Computed values

Formula & Symmetry & Method & Result \\
\hline
rhombohedral SrCaRhGa intermetallic & R3m, #160 & r²SCAN & volume of the unit cell (hexagonal axes, Z = 3) 368.1 Å³; volume per atom 30.67 Å³ \\
orthorhombic Tb2Se3 (terbium selenide) & Pnma, #62 & r²SCAN & volume of the unit cell (Z = 4) 494.6 Å³; volume per atom 24.73 Å³ \\
rhombohedral Ga3B2NP4 & R3m, #160 & PET-MAD-S 1.6 (machine-learned potential) & volume of the unit cell (hexagonal axes, 30 atoms) 443.9 Å³ \\
orthorhombic BaSrTiMnO6 & Pmmm, #47 & GGA-PBEsol & volume of the unit cell (Z = 1) 117.5 Å³ \\
orthorhombic BaSrIn2N2 (barium strontium indium nitride) & Imma, #74 & WC & volume of the unit cell 526.3 Å³; number of formula units Z 4 \\
monoclinic Ag4SiGeSe5S & Cm, #8 & SevenNet-l3i5 (machine-learned potential) & volume of the unit cell 612.2 Å³; number of formula units Z 2 \\
trigonal CdSb2O6 & P-31m, #162 & r²SCAN & volume of the unit cell (Z = 1) 115.6 Å³ \\
tetragonal Ti3Cu4 intermetallic & I4/mmm, #139 & HISS & volume of the unit cell 193.2 Å³; number of atoms in the cell 14; volume per atom 13.80 Å³ \\
tetragonal SnGe2C4Si & I-4, #82 & r2SCAN+D3(BJ) & volume of the unit cell 197.1 Å³; number of atoms in the cell 16; volume per atom 12.32 Å³ \\
orthorhombic Cs2Ce2S5 (cesium cerium sulfide) & Cmce, #64 & r2SCAN+rVV10 & volume of the unit cell (Z = 4) 1002 Å³ \\
YSc4BN6 & P2/m & r²SCAN & volume of the unit cell 136.7 Å³; number of formula units Z 1 \\
rhombohedral CaYPd6B (calcium yttrium palladium boride) & R-3m, #166 & r²SCAN & volume of the unit cell (hexagonal axes) 862.4 Å³; number of formula units Z 6 \\